Crystal	Symmetry	Case	Functional	Result
LaSc3	P-6m2	-	DFT (r2SCAN)	total magnetic moment per atom 0.0 μB/atom
Fe$_2$HfSi	#225	-	hybrid DFT (HSE06)	calculated minimum vertical gap between the valence and conduction bands 2.05 eV; calculated band gap including spin-orbit coupling 1.95 eV; calculated smallest same-k valence-to-conduction gap with SOC 1.98 eV
CsRb2H3	P-3m1	-	r2SCAN+rVV10	effective mass of electrons in the (001) plane 0.46 m0; m$_e$*[001] 0.68 m0
Fe$_2$Ti$_3$P$_6$O$_{24}$Te	#1	-	r2SCAN+U	occupation n_3d per Fe atom 6.1; occupied Fe 3d band center relative to the valence band maximum -4.75 eV; occupation n_3d per Ti atom 2.0; occupied Ti 3d band center relative to the valence band maximum -4.63 eV; occupation n_3p per P atom 1.0; occupied P 3p band center relative to the valence band maximum -7.68 eV
NbCuGa$_2$	#123	-	DFT (r2SCAN)	stiffness coefficient c$_{11}$ 252 GPa; stiffness coefficient c$_{12}$ 96.5 GPa; stiffness coefficient c$_{13}$ 101 GPa; stiffness coefficient c$_{33}$ 264 GPa; stiffness coefficient c$_{44}$ 86.2 GPa; stiffness coefficient c$_{66}$ 99.6 GPa
K3CmV2O8	P21/m	-	DFT (r2SCAN)	E$_{hull}$ 0.0 meV atom⁻¹; atomization energy per atom 5.50 eV per atom; volumetric mass density 4.49 g cm⁻³; total moment μ$_{tot}$ 0.00 μB per formula unit; formation energy with SOC -2.748 eV per atom
β-gallia	#12	Li interstitial defect next to substitutional C on the O site	DFT (r2SCAN)	(-1/+1) CTL above the VBM 2.42 eV
In$_3$GaS$_2$Te$_4$	#1	-	PET-OMat-S (machine-learned potential)	volume per atom 34 Å^3/atom
(101)-oriented SrMg$_4$Ag surface	#51	-	DFT (r2SCAN)	surface energy σ 0.7 J/m²
Hf$_x$Ti$_{1-x}$S$_3$ (x = 0.1)	#11	random alloy	r2SCAN+rVV10	mean Hf–S NN distance 2.60 Å; mean Ti–S NN distance 2.52 Å
Rh$_6$BSb$_2$	#12	-	DFT (r2SCAN)	absorption cross section per unit volume of a small sphere in water from 400 to 700 nm 12 μm²/μm³; absorption cross section per unit volume of a small sphere in water from 700 to 1350 nm 2.1 μm²/μm³
RaSr$_2$Bi$_2$	#164	-	r2SCAN+rVV10	E$_{hull}$ 0.0 meV atom⁻¹; atomization energy per atom 3.22 eV per atom; volumetric mass density 5.96 g cm⁻³; formation energy with SOC -1.077 eV per atom
SnTe2	P21/m	-	r2SCAN+rVV10	reflectance at 450 nm 53 %; reflectance at 550 nm 54 %; reflectance at 633 nm 57 %; reflectance at 650 nm 58 %
zinc-blende boron nitride	-	N on the B site	hybrid DFT (HSE06)	(-2/-1) CTL above the VBM 5.48 eV; (-2/-1) CTL below the CBM 0.32 eV
Hf$_3$PdN	#63	-	DFT (r2SCAN)	average Hf Bader charge 1.41 e; average Pd Bader charge -2.20 e; average N Bader charge -2.02 e
Hf$_3$ZnC$_2$	#194	-	DFT (r2SCAN)	average Hf Bader charge 1.80 e; average Zn Bader charge -1.05 e; average C Bader charge -2.18 e